{"formula": "TiTa8W2", "sg": "C2/m", "xc": "DFT (r2SCAN)", "average volume per atom [A^3/atom]": 17.5}
{"formula": "CrWO4", "sg": "Cmmm", "xc": "DFT (r2SCAN)", "shear modulus [GPa]": 124, "modulus of elasticity [GPa]": 318}